With r2SCAN, we obtain for Ca2AgRuO6 in R3 (remark: without LO-TO splitting) an ω_max(Γ) of 599 cm-1.
With r2SCAN, we obtain for the (001) surface of Cs3LiAg2Bi2 in C2/m (remark: may be polar) a surface energy γ of 0.28 J/m2.